Calculated properties

[VASP (PBEsol, Makov-Payne)] Ge center in Al35Ga13N48 at −2% lattice strain: (+/−) transition level depth = -0.00190 eV, effective U = 0.103 eV, photoionisation energy = 1.67 eV
[HSE (32% exact exchange) with Kumagai-Oba charge correction] Sn in Al40Ga6In2N48: (+/−) transition level depth = 0.711 eV, effective U = -0.308 eV, photoionisation energy = 2.11 eV